{"compound": "NSZr4", "system": "(110)-oriented film, ~8 Å thick ({100} of the parent tetragonal lattice)", "method": "vdW-DF-cx", "density of states within about 0.2 eV of the Fermi level [states/eV per atom]": 0.934}
{"compound": "Ge7Si25", "space_group": "P1", "system": "holes", "method": "HSE06 + SOC", "Seebeck coefficient at 900 K (doping 1e+18 per cm³) [μV/K]": 581, "Seebeck coefficient at 900 K (doping 1e+19 per cm³) [μV/K]": 425, "Seebeck coefficient at 900 K (doping 1e+20 per cm³) [μV/K]": 237, "Seebeck coefficient at 900 K (doping 1e+21 per cm³) [μV/K]": 87}